amorphous 78.8SiO2·10.3P2O5·7.9B2O3·3Y2O3; r²SCAN (remark: a learned potential made the glass); static relative permittivity ε_r: 4.377
amorphous 35.9GeO2·29.3TiO2·26.1SiO2·8.7Ta2O5; r²SCAN (remark: a learned potential made the glass); static relative permittivity ε_r: 8.083
a-Si0.95Y0.05O1.05N0.617; r²SCAN (remark: a learned potential made the glass); static relative permittivity ε_r: 6.39
amorphous 69ZnO·8.6Ga2O3·16.1SnO2·6.3In2O3; r²SCAN (remark: a learned potential made the glass); static relative permittivity ε_r: 13.619
amorphous 95.8SiO2·4.2La2O3; r²SCAN (remark: a learned potential made the glass); static relative permittivity ε_r: 4.958
amorphous 55.9ZnO·32.4SnO2·11.7Ga2O3; r²SCAN (remark: a learned potential made the glass); static relative permittivity ε_r: 13.126
amorphous Si67Al28Sr5 oxynitride with 56% N; r²SCAN (remark: a learned potential made the glass); static relative permittivity ε_r: 8.303
amorphous Hf55Al17Ti15Sr13 oxide; r²SCAN (remark: a learned potential made the glass); static relative permittivity ε_r: 18.520
amorphous 48.1Al2O3·51.9HfO2; r²SCAN (remark: a learned potential made the glass); static relative permittivity ε_r: 12.325
a-Si0.72B0.22Ca0.06O0.452N0.918; r²SCAN (remark: a learned potential made the glass); static relative permittivity ε_r: 6.68
amorphous 70TiO2·30SiO2; r²SCAN (remark: a learned potential made the glass); static relative permittivity ε_r: 14.289
amorphous La64Hf16Al12Si8 oxynitride with 11% N; r²SCAN (remark: a learned potential made the glass); static relative permittivity ε_r: 22.2